DFT results

Calculations on shandite-type Ni3Pb2Se2 with r2SCAN yield a unit-cell volume (hexagonal axes, 21 atoms) of 397.1 Å³.
With rev-vdW-DF2, we obtain for AlB3N4 (Imm2) a unit cell volume of 323.6 Å³ and a number of formula units Z of 4.
With r2SCAN+rVV10, we obtain for NaSnTeI (Pmm2) a volume of the unit cell (12 atoms) of 391.9 Å³.
Calculations on Li2MgTl (Fm-3m) with PET-OMat-S (machine-learned potential) yield a volume of the unit cell of 307.1 Å³, a number of atoms in the cell of 16 and a volume per atom of 19.19 Å³.
Calculations on Na5(CN2)2(N3) (I4/mmm) with r2SCAN yield a volume of the unit cell of 363.4 Å³, a number of formula units Z of 2 and a volume per atom of 12.98 Å³.
With r2SCAN, we obtain for ZrNbNi12Sb2 (I4/mmm) a cell volume of 400.1 Å³ and a number of formula units Z of 2.
With PBEsol, we obtain for orthorhombic NiGe (Pnma) a cell volume (8 atoms) of 104.8 Å³.
With PBE, we obtain for Rb2SrSnIBr5 (Pmmm) a cell volume V (10 atoms) of 438.2 Å³.
With MACE-MPA-0 (machine-learned potential), we obtain for FeSi-type RuSi a volume of the conventional unit cell of 105.3 Å³, a number of atoms in the cell of 8 and a volume per atom of 13.16 Å³.
With r2SCAN+rVV10, we obtain for Ag2CdSiTe2Se2 (C2) a unit-cell volume (16 atoms) of 446.9 Å³ and a volume per atom of 27.93 Å³.
Calculations on Bi2Mn2O7 (C2/m) with PBE+U yield a conventional cell volume of 360.4 Å³ and a number of atoms in the cell of 22.
With WC, we obtain for Ta3Ru2In3 (P-62m) a unit cell volume (8 atoms) of 144.2 Å³.
With PBEsol, we obtain for Sr2ZrTiO6 (I4/m) a unit cell volume of 254.2 Å³, a number of formula units Z of 2 and a volume per atom of 12.71 Å³.
With HSE06, we obtain for Ba3SrN4Cl2 (P1) a conventional cell volume (10 atoms) of 227.7 Å³.
Calculations on scheelite-type AgO4I with r2SCAN yield a volume of the conventional unit cell (Z = 4) of 341.1 Å³.
With r2SCAN+rVV10, we obtain for antiperovskite Ca3SnO (Pm-3m) a unit-cell volume (5 atoms) of 111.4 Å³.
Calculations on CaCu (Cmcm) with PBEsol yield a volume of the conventional unit cell (Z = 4) of 182.0 Å³.
Calculations on Zr6RhTe2 (P-62m) with r2SCAN yield a unit cell volume of 195.5 Å³ and a number of formula units Z of 1.
With LDA, we obtain for HfVAl2 (P4/mmm) a volume of the unit cell of 62.17 Å³, a number of atoms in the cell of 4 and a volume per atom of 15.54 Å³.
Calculations on CdZn4Se4S (Imm2) with r2SCAN+rVV10 yield a unit-cell volume of 457.4 Å³ and a number of formula units Z of 2.
With BEEF-vdW, we obtain for CdSnSTe (Cm) a cell volume (Z = 4) of 535.8 Å³.
With PET-OMat-S (machine-learned potential), we obtain for Au3Cu2In (P-6m2) a volume of the unit cell of 102.2 Å³ and a number of atoms in the cell of 6.
With r2SCAN, we obtain for FrRaBiThO6 (P42/mmc) a volume of the conventional unit cell (20 atoms) of 350.6 Å³.
With PBEsol, we obtain for SnCd3Se2Te2 (C2/m) a unit cell volume (16 atoms) of 405.7 Å³ and a volume per atom of 25.36 Å³.